Simulation summary

r²SCAN+D4 run on alpha-GeTe [R3m] finished: magnetization M = 0.00 μB per atom
r²SCAN+rVV10 with HSE06 band edges run on Bi(0001) in contact with baddeleyite-type ZrO2(−111) finished: Schottky barrier Φn = 1.57 eV
r2SCAN run on Cs2Pb(NO3)2Cl2 [I4_1/amd] finished: F_vib(50 K) = 70 meV atom⁻¹, F_vib(100 K) = 64 meV atom⁻¹, F_vib(200 K) = 42 meV atom⁻¹, F_vib(298 K) = 11 meV atom⁻¹, F_vib(600 K) = -118 meV atom⁻¹, F_vib(1000 K) = -342 meV atom⁻¹
r2SCAN run on Zr2PtAuAl2 [P-6m2] finished: magnetization M = 0.19 μB per atom
PBE0-1/3 run on ErSeBr [Pmmn] (remark: not the ground state) finished: theoretical Eg = 4.37 eV
r²SCAN+rVV10 run on AgCuHgGeSe4 [I-4] finished: shear modulus μ = 17.3 GPa, tensile modulus = 47.3 GPa, negative ratio of transverse to axial strain = 0.37, crystal density = 6.47 g/cm³, bulk modulus = 60.4 GPa, universal anisotropy index (5G_V/GR + KV/KR − 6) = 0.98
HSE06 run on Ta3Te2Se4 [P-6m2] finished: magnitude of the largest Ta magnetic moment within atomic spheres = 0.45 μ_B
r2SCAN run on Nb2FeAl3 [P6_3/mmc] finished: reflectance at 450 nm = 53 %, reflectance at 550 nm = 53 %, reflectance at 633 nm = 54 %, reflectance at 650 nm = 54 %